Computed values

With r2SCAN and HSE06, we obtain for LiEu$_2$(CN$_2$)Br$_3$ (No. 227) a strongest infrared line of 2063 cm-1, a strongest infrared line's intensity of 4006 km/mol, a total infrared intensity of 5812 km/mol and a highest polar longitudinal frequency of 2086 cm-1.

With r2SCAN+rVV10, we obtain for a neutral vacancy on the Te sublattice (V$_{\mathrm{Te}}$) in KBa$_7$Bi$_2$SbTe$_3$ (No. 1) (Te-rich) a formation energy of 4.60 eV.

Calculations on Sb$_2$TeSe$_2$ (No. 166) with r2SCAN+rVV10 yield an electrons per atom (filled shells, Sb 5s) of 1.9, a band centre from the valence band top (filled shells, Sb 5s) of -8.80 eV, an electrons per atom (filled shells, Sb 5p) of 2.6, an electrons per atom (filled shells, Te 5s) of 1.8, a band centre from the valence band top (filled shells, Te 5s) of -11.22 eV and an electrons per atom (filled shells, Te 5p) of 4.4.

Calculations on the Zn$_2$SiO$_4$-I (11$\bar{2}$0) surface (outermost layer half a plane of O, subsurface 2 O and Zn$_2$Si, from the bulk band edges) with DFT-HSE06 yield a surface electron affinity of 4.00 eV.

With DFT-r2SCAN, we obtain for the ErScNi (012) surface (No. 62) (no spin) a surface energy of 1.39 J/m2.

With DFT-HSE06, we obtain for Ba$_3$Te$_2$F$_2$ (No. 12) a calculated least direct gap of 2.89 eV, a calculated band gap with spin-orbit coupling of 2.44 eV and a calculated least direct gap with spin-orbit coupling of 2.68 eV.

With r2SCAN with HSE06 band edges, we obtain for the Si self-interstitial (Si$_{\mathrm{i}}$) in alpha-CaSiN$_2$ (in the growth that favours it most) a formation energy with Fermi level at valence band top (charge -3) of 16.74 eV and a formation energy with Fermi level at valence band top (charge -4) of 21.05 eV.

With r2SCAN+rVV10, we obtain for non-crystalline Si$_{0.89}$Mg$_{0.11}$O$_{1.89}$ (remark: a learned potential made the glass; this method failed its lab check; its conductivities tend to be low) a Allen-Feldman thermal conductivity (600 K) of 1.17 W/(m K).

With r2SCAN+rVV10, we obtain for CrBr$_3$(0001)/MgSb$_2$O$_6$(001) a work of separation of 0.31 J/m², a shortest distance across of 3.23 Å and an interface dipole of -0.48 eV.

Calculations on V5Ru (Cmmm) (+1.5% biaxial strain in the (100) plane) with HISS+SOC yield a volume of 12.9 Å³/atom.

Calculations on NaNbS$_6$ (No. 9) with DFT-r2SCAN yield an electron Frohlich coupling of 3.06, an electron polaron binding of 65 meV, an electron polaron mass of 6.8 m_e, a hole Frohlich coupling of 2.58, a hole polaron binding of 55 meV and a hole polaron mass of 4.5 m_e.

With r2SCAN+U, we obtain for Ni$_4$Nb$_2$O$_9$ (No. 60) an electrons per atom (filled shells, Ni 3d) of 8.2, a band centre from the valence band top (filled shells, Ni 3d) of -2.81 eV, an electrons per atom (filled shells, Nb 4d) of 2.5, a band centre from the valence band top (filled shells, Nb 4d) of -4.32 eV, an electrons per atom (filled shells, O 2p) of 5.0 and a band centre from the valence band top (filled shells, O 2p) of -3.22 eV.

With r2SCAN+rVV10, we obtain for AgUBr$_6$ (No. 5) an energy above hull of 0.0 meV/atom, a cohesive energy of 3.44 eV/atom, a density of 5.45 g/cm³ and a formation energy with spin-orbit coupling of -1.198 eV/atom.

Calculations on the CaCu$_4$Zn$_2$ (101) surface (No. 139) (11.7 Å film) with DFT-HSE06 (remark: doubtful) yield a density of states within about 0.2 eV of the Fermi level of 0.241 states/eV per atom.

With r2SCAN+rVV10, we obtain for Cs$_3$La$_3$ZrSe$_8$ (No. 166) a field gradient Vzz (Cs) of -12.2 ×10²¹ V/m², a field gradient's asymmetry (Cs) of 0.24, a quadrupole coupling size (Cs) of 1.01 MHz, a highest NQR line (Cs) of 0.215 MHz, a field gradient Vzz (La) of 6.72 ×10²¹ V/m² and a field gradient's asymmetry (La) of 0.01.

Calculations on Ca$_2$CrF$_8$ (No. 2) with r2SCAN+U yield an electrons per atom (filled shells, Cr 3d) of 3.6, a band centre from the valence band top (filled shells, Cr 3d) of -3.39 eV, an electrons per atom (filled shells, F 2p) of 5.6 and a band centre from the valence band top (filled shells, F 2p) of -2.63 eV.

With DFT-r2SCAN, we obtain for IrRuSi$_2$ (No. 31) a volume of 13.6 Å³/atom.

With r2SCAN+rVV10, we obtain for La4PTe3 (R-3m) a field gradient Vzz (P) of 0.37 ×10²¹ V/m² and a field gradient's asymmetry (P) of 0.00.

With r2SCAN+U, we obtain for Lu$_2$Fe$_2$O$_7$ (No. 227) a states at the Fermi level of 0.18 per eV per atom.

Calculations on Rb4SrF6 (R-3c) with DFT-r2SCAN yield a volume of 21.4 Å³/atom.

Calculations on B2 PbS with r2SCAN with spin–orbit coupling (remark: The undoped crystal's own electrons and holes change the coefficient by 10 μV/K or more up to 10²¹ per cm³ at 300 K, up to 10²¹ at 600 K and up to 10²¹ at 900 K, and the second set's often at heavier doping and lower temperature too. Those values hang on the overlap, and on giving electrons and holes the same relaxation time. r2SCAN can close a real gap. HSE06 gives these bands no gap) yield a undoped Seebeck coefficient (300 K) of 45 μV/K, a undoped Seebeck coefficient (600 K) of 70 μV/K and a undoped Seebeck coefficient (900 K) of 81 μV/K.

With DFT-r2SCAN, we obtain for CaLaCuGa (No. 216) a bulk modulus of 51 GPa.

Calculations on CoPd$_7$ (No. 225) with DFT-PBEsol yield a current weighted mean free path at 300 K of 33 nm and a currents spin polarisation towards the majority of 80 %.

With DFT-r2SCAN, we obtain for Yb$_4$Bi$_3$O$_{12}$ (No. 1) a formation energy of -2.36 eV/atom.

With r2SCAN+rVV10, we obtain for Sn(SO$_4$)$_2$ (No. 12) an electrons per atom (filled shells, O 2p) of 4.8 and a band centre from the valence band top (filled shells, O 2p) of -2.65 eV.

Calculations on orthorhombic Ca$_2$Si with DFT-r2SCAN yield a highest polar longitudinal frequency of 303 cm-1.

With MS-PBEl, we obtain for Hf$_4$AlC$_3$ (No. 194) (-0.5% biaxial strain in the (11-20) plane) a calculated band gap of 0.00 eV.

With r2SCAN+rVV10 with HSE06 band edges, we obtain for C on Bi's site in CaAgBi (P63mc) (in the growth that favours it most) a formation energy with Fermi level in mid gap of 3.20 eV.

With DFT-r2SCAN, we obtain for Ba$_2$ZnO$_3$ (No. 15) (remark: without LO-TO splitting) a highest zone-center phonon of 564 cm-1.

With r2SCAN+rVV10, we obtain for C14H14CdN4O4 (Iba2) an electrons per atom (filled shells, Cd 4d) of 10, a band centre from the valence band top (filled shells, Cd 4d) of -7.07 eV, an electrons per atom (filled shells, C 2p) of 2.7, a band centre from the valence band top (filled shells, C 2p) of -5.42 eV, an electrons per atom (filled shells, O 2p) of 4.7 and a band centre from the valence band top (filled shells, O 2p) of -4.01 eV.

Calculations on Cd$_2$ZnSe$_2$S (No. 36) with r2SCAN+rVV10 yield a volume of 25.0 Å³/atom.

With HSE06 with spin–orbit coupling, we obtain for n-type carriers in Sn$_3$S$_4$ (No. 12) a Seebeck coefficient at 300 K (doping 1e+18 per cm³) of -346 μV/K, a Seebeck coefficient at 300 K (doping 1e+19 per cm³) of -157 μV/K, a Seebeck coefficient at 300 K (doping 1e+20 per cm³) of -45 μV/K and a Seebeck coefficient at 300 K (doping 1e+21 per cm³) of -51 μV/K.